First-principles data

Crystal & Method & Remark & Result \\
\hline
B1 LiF(100) on anti-Ruddlesden-Popper Na₄OI₂(001) & r2SCAN+rVV10 & - & work of separation W_sep 0.175 J/m2; d_min (film–substrate) 2.89 Å; dipole-induced potential shift at the interface -0.500 eV \\
orthorhombic V₂C(110) on rhombohedral Al₂O₃(011̄2) & r2SCAN+rVV10 & this method failed a lab check: work of separation & work of separation W_sep 2.16 J/m2 \\
Fm-3m ThSe(100) on Ia-3 Dy2O3(110) & r2SCAN+rVV10 & this method failed a lab check: work of separation & work of separation W_sep 1.04 J/m2 \\
tetragonal Ti₅Si₄(101) on hexagonal TaB₂(101̄2) & r2SCAN+rVV10 & - & work of separation W_sep 3.98 J/m2; d_min (film–substrate) 2.04 Å; junction contact potential 0.45 eV \\
hexagonal ZrB₂(101̄1) on rhombohedral Bi₄Te₃(101̄1) & r2SCAN+rVV10 & this method failed a lab check: work of separation & work of separation W_sep 1.67 J/m2 \\
orthorhombic Zn₂SnO₄(001) [spinel (100)] on tetragonal AgAlSe₂(101) & r2SCAN+rVV10 & - & work of separation W_sep 1.06 J/m2; d_min (film–substrate) 1.76 Å \\
orthorhombic Y₃Ge₅(001) on CsCl-type HoMg(110) & r2SCAN+rVV10 & - & work of separation W_sep 2.30 J/m2; d_min (film–substrate) 2.61 Å; junction contact potential 0.62 eV \\
orthorhombic HfSi(001) on tetragonal TaO₂(110) & r2SCAN+rVV10 & - & work of separation W_sep 2.03 J/m2; d_min (film–substrate) 2.00 Å; junction contact potential 0.15 eV \\
P-3m1 Ba5Ta4O15(0001) on P63mc ZnO(11-20) & r2SCAN+rVV10 & - & work of separation W_sep 0.888 J/m2; d_min (film–substrate) 2.01 Å; dipole-induced potential shift at the interface -2.00 eV \\
D8m W₅Si₃(100) on body-centered cubic Nb(110) & r2SCAN+rVV10 & - & work of separation W_sep 3.50 J/m2; d_min (film–substrate) 2.48 Å; junction contact potential -0.379 eV \\
orthorhombic CaB₂O₄(001) on orthorhombic CsS(101) & r2SCAN+rVV10 & - & work of separation W_sep 0.174 J/m2; d_min (film–substrate) 3.09 Å; dipole-induced potential shift at the interface 0.633 eV \\
Ca(111) in contact with ζ-Fe2N-type V₂C(111) & r2SCAN+rVV10 & - & work of separation W_sep 2.13 J/m2; effective work of adhesion min(W_sep, 2γ_metal) 1.12 J/m2; Young's contact angle 0 °; interfacial spacing d 1.66 Å \\
Ni(111) on Ca-ended CaTiO3(010) (orthorhombic perovskite structure) & r2SCAN+rVV10 & this method failed a lab check: a work of adhesion's change between two substrates & work of separation W_sep 1.19 J/m2; effective work of adhesion min(W_sep, 2γ_metal) 1.19 J/m2; Young's contact angle 121 ° \\
R3m InGaZnO4(11-20) on R-3m LiCoO2(0001) & r2SCAN+rVV10 & - & work of separation W_sep 1.37 J/m2; d_min (film–substrate) 1.81 Å; dipole-induced potential shift at the interface 2.09 eV \\
P63/mmc Ti3SiC2(10-12) on Fm-3m Al(100) & r2SCAN+rVV10 & - & work of separation W_sep 2.68 J/m2; d_min (film–substrate) 1.98 Å; junction contact potential 0.27 eV \\
orthorhombic Sb₂S₃(100) on orthorhombic BaB₂Se₆(001) & r2SCAN+rVV10 & - & work of separation W_sep 0.222 J/m2; d_min (film–substrate) 3.47 Å; dipole-induced potential shift at the interface 0.0181 eV \\
hexagonal Co(0001) on orthorhombic CaCl₂(010) & r2SCAN+rVV10 & this method failed a lab check: work of separation & work of separation W_sep 0.625 J/m2 \\
Pmn21 Ag3AsS4(110) on P42/nmc HfO2(101) & r2SCAN+rVV10 & - & work of separation W_sep 0.49 J/m2; d_min (film–substrate) 2.33 Å; dipole-induced potential shift at the interface -0.15 eV \\
B1 LiF(100) on cubic HfPdSn(100) & r2SCAN+rVV10 & - & work of separation W_sep 0.399 J/m2; d_min (film–substrate) 2.16 Å; dipole-induced potential shift at the interface -1.80 eV \\
R-3 CaMgC2O6(10-14) on F-43m BeS(100) & r2SCAN+rVV10 & - & work of separation W_sep 0.898 J/m2; d_min (film–substrate) 1.61 Å; dipole-induced potential shift at the interface -1.48 eV \\
Pt(111) in contact with B-type pentoxide-type Nb₂O₅(100) & r2SCAN+rVV10 & this method failed a lab check: a work of adhesion's change between two substrates & work of separation W_sep 0.87 J/m2; effective work of adhesion min(W_sep, 2γ_metal) 0.87 J/m2; Young's contact angle 126 ° \\
cubic MgS(100) on cubic ZnS(110) & r2SCAN+rVV10 & - & work of separation W_sep 0.694 J/m2; d_min (film–substrate) 2.49 Å; dipole-induced potential shift at the interface -1.14 eV \\
bct In(110) on C15 PrPt₂(111), lattice match 4 & r2SCAN+rVV10 & - & work of separation W_sep 2.55 J/m2; d_min (film–substrate) 2.69 Å; junction contact potential 0.175 eV \\
B3 BeTe(110) on tetragonal AlInP₂(112) [zincblende (110)], lattice match 4 & r2SCAN+rVV10 & - & ideal work of separation 0.59 J/m2; closest approach of atoms across the junction 2.15 Å; dipole-induced energy shift at the interface -0.13 eV \\
hexagonal Ta₂AlC(0001) on D03 Fe₃Si(111) & r2SCAN+rVV10 & - & work of separation W_sep 5.01 J/m2; d_min (film–substrate) 2.47 Å; junction contact potential 0.33 eV \\
pyrite-type PdAs₂(110) on fcc Cu(110), lattice match 2 & r2SCAN+rVV10 & - & work of separation W_sep 2.51 J/m2; d_min (film–substrate) 2.38 Å; junction contact potential 0.161 eV \\
trigonal ZrTe₂(0001) on orthorhombic BaPd(010) & r2SCAN+rVV10 & - & work of separation W_sep 0.97 J/m2; d_min (film–substrate) 3.28 Å; junction contact potential 2.86 eV \\
tetragonal CuAl₂(110) on cubic AlAs(110) & r2SCAN+rVV10 & this method failed a lab check: work of separation & work of separation W_sep 1.08 J/m2 \\
Cmcm BaPd(010) on R-3m RbLaSe2(10-14) & r2SCAN+rVV10 & this method failed a lab check: work of separation & work of separation W_sep 0.72 J/m2 \\
orthorhombic Ag₃Sn(001) on orthorhombic ScAlO₃(110) & r2SCAN+rVV10 & this method failed a lab check: work of separation & work of separation W_sep 0.692 J/m2 \\
orthorhombic MgB₇(010) on tetragonal AlGaAs₂(100) [zincblende (110)] & r2SCAN+rVV10 & - & work of separation W_sep 2.67 J/m2; d_min (film–substrate) 2.11 Å; dipole-induced potential shift at the interface -0.50 eV \\
tetragonal PbTiO₃(210) on MoSi2-type OsAl₂(110) & r2SCAN+rVV10 & - & work of separation W_sep 1.52 J/m2; d_min (film–substrate) 1.85 Å; dipole-induced potential shift at the interface -0.54 eV \\